Simulation summary

Calculations on the scandium aluminum nitride ScAlN2 (No. 166) (+6.75% shear strain between [1-100] and [11-20]) with AM05 yield a calculated minimum direct band gap of 2.260 eV. Calculations on BaPtTe (P63/mmc) with r²SCAN+rVV10 yield a density of states at the Fermi level with spin-orbit coupling of 0.08 per eV per atom. With G₀W₀@r²SCAN, we obtain for the Na-Mg-Bi compound Na2MgBi2 (No. 129) (start: r²SCAN) an inelastic lifetime τ of 2 eV electrons in the G0W0 approximation of 10.0 fs, a mean free path for inelastic scattering of 2 eV electrons at the G0W0 level of 5.8 nm, a G0W0 quasiparticle lifetime of holes 2 eV below the Fermi level of 4.1 fs, an inelastic mean free path (IMFP) of 2 eV holes from G₀W₀ of 2.2 nm and a mean free path for inelastic scattering of 5 eV electrons at the G0W0 level of 2.3 nm. With r²SCAN+rVV10, we obtain for the francium yttrium copper chloride Fr2YCuCl6 (No. 225) a formation energy from the elements of -2.17 eV per atom. With BEEF-vdW, we obtain for antifluorite Rb2O a cell parameter a of 6.960 angstrom. Experimentally, it has a = 6.742 Å (cubic). Calculations on Ni4Pt5Zn (P4/mmm) with DFT-r2SCAN yield an unscreened Drude ħω_p of 6.19 eV, a lowest unscreened intraband plasma energy over electric-field directions of 5.16 eV, a plasmonic quality factor −ε_1/ε_2 at 633 nm of 0.53, a solar absorptivity of the opaque material of 29 %, a visible transmittance T_vis at a film thickness of 10 nm of 20 % and a bandwidth of hyperbolic dispersion of 0.00 eV. With r²SCAN, against HSE06's band edges, we obtain for Ag_Cd in cadmium zinc sulfide Cd2ZnS3 (No. 44) an acceptor ionization energy of 0.84 eV and a trap depth of the deepest defect level, relative to the nearest band edge of 0.84 eV. Calculations on the lead scandium protactinium sulfide Pb2ScPaS6 (No. 146) with r²SCAN+rVV10 yield a mean Bader charge on lead atoms of 1.14 e, a mean Bader charge on scandium atoms of 1.89 e, a mean Bader charge on protactinium atoms of 2.35 e and a mean Bader charge on sulfur atoms of -1.09 e.